DFT results

- Cr$_{2}$ZnGa in I4/mmm, No. 139: PET-OMat-S (machine-learned potential) cell volume V 215.9 Å³, number of formula units Z 4
- Cd$_{2}$PCl in I-42d, No. 122: HSE06+D3 cell volume V (16 atoms) 429.9 Å³, volume per atom 26.87 Å³